Calculated properties

r2SCAN meta-GGA run on SrPd4Bi2 [P4_2/mnm] finished: minimum Pd–Bi interatomic distance = 2.76 angstrom, minimum Sr–Bi interatomic distance = 3.32 angstrom
r2SCAN meta-GGA run on MoRu5 [Cm] finished: minimum Mo–Ru interatomic distance = 2.64 angstrom, shortest Ru–Ru distance = 2.64 angstrom